r2SCAN+SOC gives p-type transport in Zn3Al2SeS5 [R3] a (S²σ/τ)_max at T = 300 K of 11 ×10¹⁰ W/(m K² s), a (S²σ/τ)_max at T = 600 K of 22 ×10¹⁰ W/(m K² s) and a (S²σ/τ)_max at T = 900 K of 29 ×10¹⁰ W/(m K² s). PBEsol gives MgHgZn2Se2S2 [Cm] a K_0 of 60 GPa. HSE06+SOC gives free carriers (electrons) in La2SiO5 (lanthanum oxyorthosilicate) [C2/c] an absolute Seebeck coefficient S(T = 300 K) at doping level N = 1e+18 cm⁻³ of -448 uV/K, an absolute Seebeck coefficient S(T = 300 K) at doping level N = 1e+19 cm⁻³ of -255 uV/K, an absolute Seebeck coefficient S(T = 300 K) at doping level N = 1e+20 cm⁻³ of -95 uV/K and an absolute Seebeck coefficient S(T = 300 K) at doping level N = 1e+21 cm⁻³ of 5 uV/K. r²SCAN gives V4AlSn [Cmmm] a shear modulus μ of 81 GPa and a modulus of elasticity in tension of 196 GPa. r²SCAN gives Al2GaP2As [I4mm] a reflectivity at 589 nm of 38.91 %, a RI at 589 nm of 4.054, a 589 nm extinction coefficient of 1.002, a RI at 193 nm of 1.299 and a 193 nm extinction coefficient of 2.784. r²SCAN gives VPt9Zn2 [P4/mmm] (remark: metallic, and in good metals electrons carry most of the heat) a B/G of 2.58, a longitudinal wave velocity of 4.50 km s⁻¹, a transverse sound velocity of 2.28 km s⁻¹, a mean sound speed of 2.55 km s⁻¹, a characteristic Debye temperature Θ of 310 K and a minimum lattice thermal conductivity of 0.84 W m-1 K-1. HSE06 gives Pd3Au [I4/mmm] (at 4 GPa) a density of states N(E) averaged over approximately E_F ± 0.2 eV of 0.898 states/eV per atom and an average Fermi velocity of 4.121 10⁵ m/s. r2SCAN shifted to the HSE06 gap gives TaAsO4 [Pc] a refractive index in the long-wavelength limit of 2.15, a high-frequency dielectric constant ε_∞ of 4.61, a RI at 589 nm of 2.21, a Δn (long-wavelength limit) of 0.125, a birefringence Δn at 589 nm of 0.146 and a ν_d of 24. r²SCAN predicts that Ag2MgF4 [I4/mmm] has an energy above the convex hull of 37 meV/atom, a cohesive energy (E_coh) of 3.84 eV per atom and a volumetric mass density of 5.70 g/cm3. r²SCAN predicts that Sr4MgSi2N6 [Fddd] has an elastic stiffness constant C44 of 39.3 GPa, an elastic stiffness constant C55 of 31.8 GPa and an elastic stiffness constant C66 of 31.5 GPa. HSE06 predicts that Pm_{Na} in KNa2BO3 [Pmmn] (remark: further charges may be stable; 4f levels left out) has a (+2/+1) defect level above the top of the valence band of 3.57 eV, a (+2/+1) defect level below the bottom of the conduction band of 1.10 eV, a (+1/0) defect level above the top of the valence band of 4.42 eV and a (+1/0) defect level below the bottom of the conduction band of 0.25 eV. r²SCAN gives Ti2V2Ni [I4/mmm] a Ti 3d partial density of states at the Fermi level per eV per Ti atom of 0.95, a V 3d partial density of states at the Fermi level per eV per V atom of 1.19 and a Ni 3d partial density of states at the Fermi level per eV per Ni atom of 0.40. r²SCAN gives Ta4AlP [P4/mcc] a R(450 nm) of 53 %, a R(550 nm) of 55 %, a R(633 nm) of 55 % and a R(650 nm) of 54 %. r²SCAN gives KNaCuF6 [P312] an energy above the convex hull of 39 meV/atom, a cohesive energy (E_coh) of 3.36 eV per atom and a volumetric mass density of 2.77 g/cm3. HSE06 predicts that Hf_{La} in glassy lanthanum-aluminum-oxygen (20 at.% La, 20 at.% Al and 60 at.% O) (mean over sites) (remark: this method failed its lab check; a learned potential made the glass; only 3 of 6 sites gave a value) has an effective correlation energy U for charge state 0 of 0.46 eV. r²SCAN predicts that Ce2CoSi3 [P6/mmm] has a calculated bandgap of 0.00 eV. r2SCAN+U predicts that LiFeMoO4Cl [P2_1/m] has a B/G of 2.33, a longitudinal wave velocity of 5.10 km s⁻¹, a transverse sound velocity of 2.67 km s⁻¹, a mean sound speed of 2.98 km s⁻¹, a characteristic Debye temperature Θ of 357 K and a minimum lattice thermal conductivity of 0.94 W m-1 K-1. r²SCAN predicts that Ba2Au12Al7 [P-6] has a Ba 5d partial density of states at the Fermi level per eV per Ba atom of 0.40, an Au 5d partial density of states at the Fermi level per eV per Au atom of 0.075 and an Al 3p partial density of states at the Fermi level per eV per Al atom of 0.39. r2SCAN+SOC predicts that p-type transport in Cd2TeS [P-4m2] (remark: The undoped crystal's own electrons and holes change the coefficient by 10 μV/K or more up to 10¹⁸ per cm³ at 900 K, and the second set's often at heavier doping and lower temperature too. Those values hang on the gap, and on giving electrons and holes the same relaxation time. r2SCAN usually makes a gap too narrow. HSE06 gives these bands a gap of 1.15 eV) has an absolute Seebeck coefficient S(T = 600 K) at doping level N = 1e+18 cm⁻³ of 545 uV/K, an absolute Seebeck coefficient S(T = 600 K) at doping level N = 1e+19 cm⁻³ of 354 uV/K, an absolute Seebeck coefficient S(T = 600 K) at doping level N = 1e+20 cm⁻³ of 202 uV/K and an absolute Seebeck coefficient S(T = 600 K) at doping level N = 1e+21 cm⁻³ of 113 uV/K. r2SCAN+rVV10 gives Ca6As2N [P2_1/c] a magnitude of C_Q(N) of 0.730 MHz and a maximum nitrogen nuclear quadrupole resonance (NQR) frequency of 0.663 MHz. r²SCAN gives Nb6CrRh [I4/mmm] a color coordinate L* of 83, an a* coordinate in CIELAB color space of 3, a yellowness (b*) of 3 and a CIELAB chroma C* of 4. r2SCAN+SOC gives free carriers (electrons) in Ge3TeSe2 [P2_1/m] (remark: The undoped crystal's own electrons and holes change the coefficient by 10 μV/K or more up to 10¹⁸ per cm³ at 300 K, up to 10¹⁹ at 600 K and up to 10²⁰ at 900 K, and the second set's often at heavier doping and lower temperature too. Those values hang on the gap, and on giving electrons and holes the same relaxation time. r2SCAN usually makes a gap too narrow. HSE06 gives these bands a gap of 0.42 eV) a max. power factor/τ (Seebeck magnitude ≥ 100 μV/K, T = 300 K) of 6.0 ×10¹⁰ W/(m K² s). r2SCAN shifted to the HSE06 gap+SOC gives TlNpO4 [C2/c] a refractive index in the long-wavelength limit of 2.23, a high-frequency dielectric constant ε_∞ of 4.99, a RI at 589 nm of 2.36, a Δn (long-wavelength limit) of 0.204, a birefringence Δn at 589 nm of 0.226 and a ν_d of 9.1. r2SCAN+D3(BJ) gives Cs3NbSe3Te [R3m] a reciprocal of the direction-averaged inverse hole effective mass of 1.753 m_0 and a highest zone-center phonon frequency of the computed cell of 318.3 cm^-1. r²SCAN predicts that BaCaCoN2 [C2/m] has a mean atomic volume of 19.1 Å^3/atom. HSE06 gives SrAl2S4 [Fddd] a calculated direct gap E_g^dir of 4.85 eV. r2SCAN+SOC gives electrons in CaSeO4 [Cmce] an absolute Seebeck coefficient S(T = 300 K) at doping level N = 1e+18 cm⁻³ of -422 uV/K, an absolute Seebeck coefficient S(T = 300 K) at doping level N = 1e+19 cm⁻³ of -230 uV/K and an absolute Seebeck coefficient S(T = 300 K) at doping level N = 1e+20 cm⁻³ of -79 uV/K. SevenNet-l3i5 (machine-learned potential) predicts that Ga3Al2N2Sb3 [R3m] (remark: without LO-TO splitting) has a highest-frequency Γ mode without LO–TO splitting of 533 cm^-1. r2SCAN+U predicts that Ba2Mn(AsO4)2 [P-1] has a mean Ba Bader volume of 24.6 Å^3, a mean Mn Bader volume of 11.6 Å^3, a mean As Bader volume of 7.8 Å^3 and a mean O Bader volume of 16.4 Å^3. r2SCAN+rVV10 gives the MgZn2Te3(33-1) surface [Cc] a surface energy γ of 0.44 J m⁻². r²SCAN gives Ag2Ru2O7 [C2/m] an elastic stiffness constant C46 of 3.4 GPa. r2SCAN+rVV10 predicts that C3H3IO2 [Cmce] has a m*_h,a of 2.3 m_0, a hole effective mass along the b axis of 3.7 m_0 and a c-axis hole effective mass of 49 m_0.